DFT results

With r²SCAN, we obtain for monoclinic Sr2ZnSi [P2_1/m, #11] a unit cell volume (Z = 2) of 236.1 Å³.

Calculations on rhombohedral CoSc2O [R-3m, #166] with HSE06 yield a volume of the unit cell (hexagonal axes, 12 atoms) of 162.0 Å³.

With r²SCAN+D3(BJ), we obtain for monoclinic CH7P7O4 [Pc, #7] a unit cell volume of 540.7 Å³, a number of atoms in the cell of 38 and a volume per atom of 14.23 Å³.

With PET-OMat-S (machine-learned potential), we obtain for Hf3Sn5B4N4 [Cm] (remark: doubtful: it relaxed to a cell whose proportions differ from the given one's by over 8%) a unit cell volume of 552.6 Å³ and a number of formula units Z of 2.

With HSE06, we obtain for trigonal SnZnS2 [P3m1, #156] a cell volume V of 93.36 Å³, a number of formula units Z of 1 and a volume per atom of 23.34 Å³.

With HSEsol, we obtain for trigonal Co2Fe7 [P-31m, #162] (remark: doubtful: the cells may be in different spin or electronic states, so their differences needn't come from the stated change) a unit cell volume (9 atoms) of 85.67 Å³ and a volume per atom of 9.518 Å³.

With r²SCAN, we obtain for orthorhombic Sc3WN5 [Pnma, #62] a unit cell volume (Z = 4) of 430.2 Å³.

Calculations on tetragonal TlCrF3 [P4/mbm, #127] with r²SCAN+U yield a conventional cell volume (10 atoms) of 153.7 Å³.

Calculations on cubic NaCuSe [F-43m, #216] with HSE06 yield a unit cell volume (Z = 4) of 226.2 Å³ and a volume per atom of 18.85 Å³.

Calculations on triclinic CsVSe2 [P-1, #2] with r²SCAN yield a unit cell volume of 277.6 Å³ and a number of formula units Z of 2.

Calculations on orthorhombic InZrCl4F [Pmmn, #59] with r²SCAN+rVV10 yield a volume of the conventional unit cell (Z = 2) of 351.0 Å³.

Calculations on NbPtGa [F-43m] with PBEsol yield a volume of the conventional unit cell (12 atoms) of 215.4 Å³.